We ran PET-OMat-S (machine-learned potential) on Mg2YPd2 (I4/mmm) (remark: without LO-TO splitting) and found that its top optical phonon is 334 cm-1.
We ran r2SCAN on cubic Al1 H6 La1 (Fm-3m, #225) (remark: without LO-TO splitting) and found that its top optical phonon is 1906 cm-1.
When monoclinic lead metatantalate (PbTa2O6) (C2/m, #12) is calculated with PBEsol (remark: without LO-TO splitting), the top optical phonon is 820 cm-1.
We ran MACE-MPA-0 (machine-learned potential) on tetragonal Al2 Ir2 Mn1 Ru1 Zr2 (P-4m2, #115) (remark: without LO-TO splitting) and found that its top optical phonon is 311 cm-1.
When tetragonal In1 Pd7 (I4/mmm, #139) is calculated with PBEsol (remark: without LO-TO splitting), the top optical phonon is 218 cm-1.
We ran HSE06 on AlB2-type zirconium diboride (P6/mmm, #191) (applied [11-20]–[1-100] shear of +2.25%) (remark: without LO-TO splitting) and found that its top optical phonon is 832 cm-1.
When tetragonal Ag1 O2 Y2 (I4/mmm, #139) is calculated with LDA (remark: without LO-TO splitting), the top optical phonon is 550 cm-1.
When trigonal Ba1 Ca2 P2 (P-3m1, #164) is calculated with r2SCAN+rVV10 (remark: without LO-TO splitting), the top optical phonon is 253 cm-1.
We ran PBEsol on rhombohedral Ag1 Ba1 Zn2 (R-3m, #166) (remark: without LO-TO splitting) and found that its top optical phonon is 173 cm-1.
We ran r2SCAN on tetragonal O7 Sn2 Sr3 (I4/mmm, #139) (remark: without LO-TO splitting) and found that its top optical phonon is 730 cm-1.
We ran HSE06 on rhombohedral Cu1 La1 Pd1 Zn1 (R3m, #160) (remark: without LO-TO splitting) and found that its top optical phonon is 187 cm-1.
When tetragonal Ca1 O9 V4 (P4/n, #85) is calculated with PBEsol+U (remark: without LO-TO splitting), the top optical phonon is 1008 cm-1.
When Sc4IrZn3 (P4/mmm) is calculated with PET-OMat-S (machine-learned potential) (remark: without LO-TO splitting), the top optical phonon is 250 cm-1.
When MnZnSi (I4/mmm) is calculated with PET-OMat-S (machine-learned potential) (remark: without LO-TO splitting), the top optical phonon is 412 cm-1.
When In3Al2P3As2 (Imm2) (+2% biaxial strain in the (001) plane, other dimensions held) is calculated with PET-MAD-S 1.6 (machine-learned potential) (remark: without LO-TO splitting), the top optical phonon is 406 cm-1.
We ran N12 on orthorhombic Hg4 Mg1 S1 Te4 (Imm2, #44) (remark: without LO-TO splitting) and found that its top optical phonon is 289 cm-1.
When orthorhombic Mo5 Pt1 (Cmmm, #65) is calculated with HSE06 (remark: without LO-TO splitting), the top optical phonon is 241 cm-1.
When Cu3Au-type Pt3In (-0.8% isotropic strain within the (111) plane) is calculated with PET-OMAD-S (machine-learned potential) (remark: without LO-TO splitting), the top optical phonon is 190 cm-1.
We ran WC on MgWRh2 (P4/mmm) (+4.5% biaxial strain in the (100) plane) (remark: without LO-TO splitting) and found that its top optical phonon is 242 cm-1.
We ran CHGNet 0.3.0 (machine-learned potential) on rhombohedral Ni1 Pt1 (R-3m, #166) (+0.75% isotropic strain within the (10-10) plane) (remark: without LO-TO splitting) and found that its top optical phonon is 201 cm-1.
When rhombohedral Ag3 Au1 S2 (R32, #155) is calculated with SG4 (remark: without LO-TO splitting), the top optical phonon is 348 cm-1.
We ran PBEsol on tetragonal Li1 N1 S1 Sr2 (P4/mmm, #123) (remark: without LO-TO splitting) and found that its top optical phonon is 601 cm-1.
When tetragonal Al1 Pt2 Sb1 Ti2 (I-42d, #122) is calculated with r2SCAN (remark: without LO-TO splitting), the top optical phonon is 341 cm-1.
When hexagonal lanthanum indate (LaInO3) (P6_3cm, #185) is calculated with r2SCAN (remark: without LO-TO splitting), the top optical phonon is 628 cm-1.